[r2SCAN meta-GGA] Nb2WAl (P4/mmm): conventional cell volume = 67.57 Å³, number of formula units Z = 1, volume per atom = 16.89 Å³
[vdW-DF2] ordered Ge0.5Si2Sn0.5C2 (I-4): unit cell volume (20 atoms) = 280.8 Å³, volume per atom = 14.04 Å³
[r2SCAN meta-GGA] KTi2O4 (Pmmn): unit-cell volume (28 atoms) = 391.4 Å³
[DFT-LDA] LiLa2C3O9F (P-6m2): conventional cell volume (16 atoms) = 179.8 Å³
[r2SCAN+rVV10] Cs2SbBr6 (Fm-3m): unit cell volume (36 atoms) = 1252 Å³, volume per atom = 34.79 Å³
[PET-OMat-S (machine-learned potential)] Ti3C2Ge MAX phase: cell volume = 148.9 Å³, number of atoms in the cell = 12, volume per atom = 12.41 Å³
[GGA-PBEsol] YbSnWO6 (P4mm): volume of the conventional unit cell (Z = 1) = 119.6 Å³
[r2SCAN meta-GGA] ZrCr6Ge6 (P6/mmm): unit cell volume (13 atoms) = 179.4 Å³
[r2SCAN meta-GGA] Co5Ir (C2/m): volume of the unit cell = 139.7 Å³, number of atoms in the cell = 12, volume per atom = 11.64 Å³
[rSCAN] Ga3Sb2As (I-4m2): cell volume V (12 atoms) = 320.8 Å³, volume per atom = 26.73 Å³
[MACE-MPA-0 (machine-learned potential)] Ti4IrAu (P4/mmm): conventional cell volume (Z = 1) = 97.32 Å³, volume per atom = 16.22 Å³
[PET-MAD-S 1.6 (machine-learned potential)] Ba4SbI5 (C2/m) (remark: doubtful): volume of the unit cell (20 atoms) = 977.4 Å³
[r2SCAN+rVV10] Sn2Sb2O5 (Cmce): unit cell volume = 656.3 Å³, number of atoms in the cell = 36, volume per atom = 18.23 Å³
[r2SCAN meta-GGA] CaCu2SiSe2S2 (C2): conventional cell volume = 339.5 Å³, number of formula units Z = 2
[Tersoff (force field)] SiGe (C2/m): unit cell volume = 510.6 Å³, number of formula units Z = 12
[PET-OMAD-S (machine-learned potential)] ZrWO5 (I4mm): volume of the conventional unit cell = 272.6 Å³, number of atoms in the cell = 14
[MACE-MPA-0 (machine-learned potential)] AuB3O6 (C2): unit cell volume = 246.5 Å³, number of formula units Z = 2, volume per atom = 12.32 Å³
[r2SCAN meta-GGA] Ba3Mg4Zn2Sb6 (P31m): conventional cell volume (15 atoms) = 470.7 Å³, volume per atom = 31.38 Å³
[mBEEF] Hf2GaC (R3m): unit cell volume (hexagonal axes) = 190.6 Å³, number of atoms in the cell = 12
[r2SCAN+SOC] Au3SeF2 (Immm): unit-cell volume = 218.0 Å³, number of formula units Z = 2, volume per atom = 18.17 Å³
[MS0] Na3BaSr2AsSb2 (Amm2): conventional cell volume = 570.2 Å³, number of atoms in the cell = 18, volume per atom = 31.68 Å³
[r2SCAN meta-GGA] Ag2TaNbO6 (R3): unit cell volume (hexagonal axes) = 365.5 Å³, number of formula units Z = 3
[revPBE+D3(BJ)] SrHg2SnO5 (P3m1): unit cell volume (Z = 1) = 131.2 Å³, volume per atom = 14.58 Å³
[r2SCAN meta-GGA] V6CrMn (Amm2): volume of the conventional unit cell = 207.2 Å³, number of atoms in the cell = 16, volume per atom = 12.95 Å³
[r2SCAN meta-GGA] Y3SbTe2 (P-3m1): unit cell volume (6 atoms) = 177.3 Å³
[EAM (force field)] Pt2Ag3 (R-3m): volume of the unit cell (hexagonal axes) = 234.3 Å³, number of atoms in the cell = 15, volume per atom = 15.62 Å³
[MACE-MPA-0 (machine-learned potential)] CsAuZnTe2 (Cmme): conventional cell volume = 741.3 Å³, number of formula units Z = 4, volume per atom = 37.06 Å³
[Stillinger-Weber (force field)] CdHgSTe (Cm): conventional cell volume = 232.9 Å³, number of formula units Z = 2, volume per atom = 29.11 Å³
[r2SCAN+D3(BJ)] H4SnN2F2 (C2/m): cell volume V (Z = 2) = 166.6 Å³
[r2SCAN+rVV10] Eu3SnI8 (R-3m): cell volume (hexagonal axes, Z = 3) = 1540 Å³
[GGA-PBE] Rb3LuBr6 (P2_1/c): cell volume = 813.8 Å³, number of formula units Z = 2
[r2SCAN meta-GGA] B2 WMo (Pm-3m): unit cell volume = 31.52 Å³, number of atoms in the cell = 2, volume per atom = 15.76 Å³